Within r²SCAN+U, FeK2O4 [No. 62] is found to have an E_above_hull of 73 meV atom⁻¹ and a D_calc of 2.89 g/cm³. In experiments on it, the density is 2.829 g/cm³.
Within r²SCAN+rVV10, AuSrTe3Y [No. 62] is found to have an E_above_hull of 8 meV atom⁻¹, an energy of cohesion of 4.32 eV/atom, a D_calc of 6.84 g/cm³ and an E_form (SOC) of -1.378 eV/atom.
NdP5 [No. 11] was studied in DFT (r2SCAN) (remark: 4f levels left out), where its E_above_hull equals 0.0 meV atom⁻¹ and its D_calc equals 3.83 g/cm³.
Within r²SCAN+rVV10, AgBr6Ra2 [No. 14] is found to have an E_above_hull of 13 meV atom⁻¹, an energy of cohesion of 3.48 eV/atom, a D_calc of 5.64 g/cm³ and an E_form (SOC) of -1.759 eV/atom.